## Ge2Sn4Se5Te (P3m1)
r²SCAN results
unit cell volume: 327.6 Å³
number of atoms in the cell: 12

## CoMg2BaH7 (P3m1)
r²SCAN+rVV10 results
unit cell volume: 121.8 Å³
number of formula units Z: 1

## NbAgN2 (R-3m)
LDA results
unit cell volume (hexagonal axes, Z = 3): 154.1 Å³

## H3OI (R3m)
SCAN+rVV10 results
remark: doubtful: it relaxed to a cell whose proportions differ from the given one's by over 8%
unit cell volume (hexagonal axes): 235.1 Å³
number of atoms in the cell: 15
volume per atom: 15.67 Å³

## VMoSiGe (Pmm2)
r²SCAN results
unit cell volume: 116.7 Å³
number of formula units Z: 2
volume per atom: 14.58 Å³

## Al5CuRu5Nb (I-4m2)
GGA-PBEsol results
unit cell volume (Z = 2): 324.8 Å³

## Al5V (P6_322)
r²SCAN+D3(BJ) results
unit cell volume (Z = 2): 177.1 Å³
volume per atom: 14.76 Å³

## AgLiC2N2 (R-3m)
GGA-PBEsol results
unit cell volume (hexagonal axes): 248.9 Å³
number of atoms in the cell: 18
volume per atom: 13.83 Å³

## CdCu2GeS2Se2 (Fmm2)
HSE06 results
unit cell volume: 694.2 Å³
number of atoms in the cell: 32
volume per atom: 21.69 Å³

## VSiC2 (R3m)
rSCAN results
unit cell volume (hexagonal axes, 12 atoms): 131.1 Å³

## CoTeO4 (P2_1/c)
r²SCAN results
unit cell volume: 133.3 Å³
number of formula units Z: 2

## ZnNaAsO4 (I-4)
r²SCAN results
unit cell volume (Z = 2): 199.1 Å³

## Sc8FeAg2 (C2/m)
r²SCAN results
unit cell volume (Z = 2): 466.6 Å³

## ordered Sc0.25In0.75N (P-43m)
PET-MAD-S 1.6 (machine-learned potential) results
unit cell volume (8 atoms): 123.3 Å³

## GaAlN2 (R3m)
GGA-PBE results
unit cell volume (hexagonal axes): 134.4 Å³
number of formula units Z: 3

## PdPtGe2 (Pmc2_1)
optB88-vdW results
unit cell volume (Z = 2): 136.0 Å³
volume per atom: 17.00 Å³